AlB2-type titanium diboride, +1.2% uniaxial deformation along [1-100] by DFT-PBEsol → lowest zone-centre optic mode frequency (negative when imaginary) 513.9 cm^-1, electron-phonon coupling constant λ 0.112, electron MFP at 300 K 41.34 nm
HfSiC2 in P-4m2, tetragonal by DFT-PBEsol → lowest zone-centre optic mode frequency (negative when imaginary) 211.7 cm^-1
Cd2HgS2Se in I-4m2, tetragonal by Stillinger-Weber (force field) → lowest zone-centre optic mode frequency (negative when imaginary) 77.13 cm^-1
WMoC in P3m1, trigonal, in the unit cell of HfMoC by DFT-PBEsol → lowest zone-centre optic mode frequency (negative when imaginary) 137.0 cm^-1, ρ_ph(300 K) in the ab plane 24.42 μΩ·cm, ρ_ph(300 K) along c 16.90 μΩ·cm, electron-phonon coupling constant λ 0.651, electron MFP at 300 K 3.960 nm